Computed values

Task: estimate the HSE06 with spin-orbit coupling where it matters, at 300 K result for AgRhS2 in R-3m.
Answer: hole density-of-states effective mass (HSE06) 5.92 m0